## TiVMn2 (Fm-3m)
DFT-r2SCAN results
g(EF): 0.66 per eV per atom

## Sr2MgGa3 (Fmmm)
DFT-r2SCAN results
g(EF): 0.39 per eV per atom

## Ti2Mo2Ni (I4/mmm)
DFT-r2SCAN results
g(EF): 0.51 per eV per atom

## Ca3Pd2 (R-3)
DFT-r2SCAN results
g(EF): 0.37 per eV per atom

## Y2ZnSb (Amm2)
r2SCAN+rVV10 results
g(EF): 0.62 per eV per atom

## La6Rh2Sn (C2/m)
DFT-r2SCAN results
g(EF): 0.84 per eV per atom

## HfNbS4 (C2/m)
r2SCAN+rVV10 results
g(EF): 0.39 per eV per atom

## Cd3InCr8S16 (R3m)
DFT-r2SCAN results
g(EF): 0.26 per eV per atom

## GaSnBiTe (R3m)
r2SCAN+rVV10 results
g(EF): 0.042 per eV per atom

## La12MgFe6 (Im-3)
DFT-r2SCAN results
g(EF): 0.95 per eV per atom

## Zr2Ni3RhSi4 (P-4m2)
DFT-r2SCAN results
g(EF): 0.26 per eV per atom

## Sr2In2Ga (C2/m)
DFT-r2SCAN results
g(EF): 0.34 per eV per atom

## Sr2InSnN (P2_1/m)
r2SCAN+rVV10 results
g(EF): 0.041 per eV per atom

## Hf4Co3Rh (R-3m)
DFT-r2SCAN results
g(EF): 0.41 per eV per atom